Simulation summary

At the optB88-vdW level, LaPd₂Ga₂ in P4/nmm shows a unit cell volume of 201.7 Å³ and a number of atoms in the cell of 10.
According to HISS+SOC, Cd₂ZnSSe₂ in Imm2 has a unit cell volume (Z = 2) of 302.4 Å³.
At the DFT (r2SCAN) level, CsPd₉Te₄ in I4/mcm shows a unit cell volume of 1118 Å³ and a number of formula units Z of 4.
According to DFT (r2SCAN), LaYRu4B4 in F222 has a unit cell volume (40 atoms) of 588.8 Å³.